According to r2SCAN+U, V2O3F (Cmcm) has an E_form of -2.67 eV per atom.
According to DFT-r2SCAN, Ca5Au12Al2 (C2/m) has an E_form of -0.64 eV per atom.
At the DFT-r2SCAN level, LiBa2BrO6 (P-3m1) shows an E_form of -1.55 eV per atom.
At the LAK level, Rb3ScBr6 (R-3) (remark: doubtful: it includes the strain energy of another functional's geometry) shows an E_form of -2.15 eV per atom.
According to DFT-r2SCAN, TaGa2 (Cmcm) has an E_form of -0.23 eV per atom.
At the DFT-r2SCAN level, Hg2Ru2O7 pyrochlore shows an E_form of -0.86 eV per atom.
At the r2SCAN-L level, Hf2Si2TeSe (P4mm) shows an E_form of -0.86 eV per atom.
According to r2SCAN+rVV10, BiSb (P2/m) has an E_form of 0.00 eV per atom.
At the LAK level, Ag2CuSn2 (I4/mmm) (remark: doubtful: it includes the strain energy of another functional's geometry) shows an E_form of 0.27 eV per atom.
At the r2SCAN-L level, MoGa (R-3m) shows an E_form of 0.09 eV per atom.
At the DFT-r2SCAN level, WRe2O8 (P-3m1) (remark: doubtful: it includes the strain energy of another functional's geometry) shows an E_form of -1.68 eV per atom.
At the DFT-r2SCAN level, Cd2Ru(CN)6 (P-31m) shows an E_form of 0.12 eV per atom.